Simulation summary

monoclinic NbW3CN3 (space group Cm) by PET-OMAD-S (machine-learned potential) -> volume of the conventional unit cell 195.2 Å³, number of formula units Z 2
cubic TiMnFeSi (space group F-43m) by r²SCAN -> volume of the conventional unit cell 184.5 Å³, number of atoms in the cell 16
orthorhombic B4NPAs2 (space group Pmm2) by GFN1-xTB (tight binding) -> volume of the conventional unit cell 115.7 Å³, number of atoms in the cell 8
trigonal NaCaLuF6 (space group P3) by WC -> volume of the conventional unit cell (Z = 1) 106.9 Å³
monoclinic KAgInF6 (space group C2) by r²SCAN -> volume of the conventional unit cell 319.0 Å³, number of formula units Z 2
orthorhombic La2Ni2Zn (space group Immm) by r²SCAN -> volume of the conventional unit cell (Z = 2) 203.4 Å³
IrPO4 (space group Cmcm) by r²SCAN -> volume of the conventional unit cell (Z = 4) 261.8 Å³
tetragonal K2La2Si3O10 (space group I4/mmm) by GGA-PBEsol -> volume of the conventional unit cell (Z = 2) 388.1 Å³, volume per atom 11.42 Å³
trigonal MoC (space group P3m1) by r²SCAN -> volume of the conventional unit cell (Z = 10) 238.9 Å³
cubic ZrO2 by r²SCAN -> volume of the conventional unit cell 131.9 Å³, number of formula units Z 4
cubic Fr2KYCl6 (space group Fm-3m) by HSE -> volume of the conventional unit cell 1452 Å³, number of formula units Z 4, volume per atom 36.29 Å³
rhombohedral MgCo2S4 (space group R-3m) by r²SCAN -> volume of the conventional unit cell (hexagonal axes, Z = 3) 392.3 Å³
cubic NiAlPb (space group F-43m) by WC -> volume of the conventional unit cell (Z = 4) 222.2 Å³
trigonal Na2ThSb2 (space group P-3m1) by HISS+SOC -> volume of the conventional unit cell 158.1 Å³, number of formula units Z 1
Ta4AlC3 (space group P63/mmc) by optB88-vdW -> volume of the conventional unit cell (Z = 2) 205.8 Å³, volume per atom 12.86 Å³
tetragonal Ta6ReAu (space group P4/mmm) by r2SCAN+rVV10 -> volume of the conventional unit cell (8 atoms) 138.1 Å³
cubic RaBr2 (space group Fm-3m) by r2SCAN+rVV10 -> volume of the conventional unit cell (12 atoms) 482.5 Å³, volume per atom 40.21 Å³
orthorhombic Hf2Pt3Ru3 (space group Pmmm) by r²SCAN -> volume of the conventional unit cell (Z = 1) 123.7 Å³, volume per atom 15.46 Å³
monoclinic SiO2 (space group P21) by Vashishta (force field) -> volume of the conventional unit cell 172.4 Å³, number of atoms in the cell 12
rhombohedral CuFe3O6 (space group R-3) by r²SCAN -> volume of the conventional unit cell (hexagonal axes, 60 atoms) 588.6 Å³
rhombohedral CoPd (space group R-3m) by MEAM (force field) -> volume of the conventional unit cell (hexagonal axes, 6 atoms) 78.96 Å³, volume per atom 13.16 Å³
rhombohedral Tl3BiAs2 (space group R3m) by r²SCAN -> volume of the conventional unit cell (hexagonal axes, 18 atoms) 518.9 Å³
orthorhombic In2Ga2AlN5 (space group C2221) by GGA-PBE -> volume of the conventional unit cell 524.6 Å³, number of formula units Z 4, volume per atom 13.11 Å³
Cs5Cd4As2Te2I3 (space group Pmmm) by r2SCAN+rVV10 -> volume of the conventional unit cell (Z = 2) 1208 Å³